Simulation summary

1. Sr-Ga-Sn compound SrGa$_3$Sn (space group Imm2, #44): DFT (r2SCAN) spectral position of the reflectivity minimum 650 nm, reflectance at the local minimum of the reflection spectrum 58 %
2. Zr-Ru-Zn compound Zr$_3$RuZn$_2$ (space group P-3m1, #164): DFT (r2SCAN) spectral position of the reflectivity minimum 440 nm, reflectance at the local minimum of the reflection spectrum 45 %
3. lanthanum nickel iridium arsenide LaNiIrAs$_2$ (space group P4/nmm, #129): DFT (r2SCAN) spectral position of the reflectivity minimum 530 nm, reflectance at the local minimum of the reflection spectrum 35 %
4. Fe-Pd-Pt-Ag compound FePdPtAg (space group P4mm, #99): DFT (r2SCAN) spectral position of the reflectivity minimum 560 nm, reflectance at the local minimum of the reflection spectrum 56 %
5. Ti-Ni-Cu compound TiNiCu$_2$ (space group F-43m, #216): DFT (r2SCAN) spectral position of the reflectivity minimum 410 nm, reflectance at the local minimum of the reflection spectrum 49 %
6. Nb-Ir compound NbIr (space group P2$_1$/m, #11): DFT (r2SCAN) spectral position of the reflectivity minimum 610 nm, reflectance at the local minimum of the reflection spectrum 53 %
7. Hf4IrAu (space group P4/mmm): DFT (r2SCAN) spectral position of the reflectivity minimum 410 nm, reflectance at the local minimum of the reflection spectrum 48 %
8. Nb-Co-Ga compound NbCo$_4$Ga (space group F-43m, #216): DFT (r2SCAN) spectral position of the reflectivity minimum 490 nm, reflectance at the local minimum of the reflection spectrum 50 %
9. La-Rh-Sn compound LaRhSn (space group P-62m, #189): DFT (r2SCAN) spectral position of the reflectivity minimum 660 nm, reflectance at the local minimum of the reflection spectrum 47 %
10. CaMg3In4 (space group P4/mmm): DFT (r2SCAN) spectral position of the reflectivity minimum 450 nm, reflectance at the local minimum of the reflection spectrum 71 %
11. Ca-Rh compound Ca$_4$Rh (space group I4$_1$/amd, #141): DFT (r2SCAN) spectral position of the reflectivity minimum 490 nm, reflectance at the local minimum of the reflection spectrum 44 %
12. V-Mo-Cr compound V$_4$Mo$_3$Cr$_2$ (space group C2/m, #12): DFT (r2SCAN) spectral position of the reflectivity minimum 410 nm, reflectance at the local minimum of the reflection spectrum 56 %
13. barium palladium phosphide Ba$_2$PdP$_2$ (space group C2/m, #12): r2SCAN+rVV10 spectral position of the reflectivity minimum 560 nm, reflectance at the local minimum of the reflection spectrum 29 %
14. praseodymium ruthenium silicide PrRuSi (space group P4/nmm, #129): DFT (r2SCAN) spectral position of the reflectivity minimum 650 nm, reflectance at the local minimum of the reflection spectrum 41 %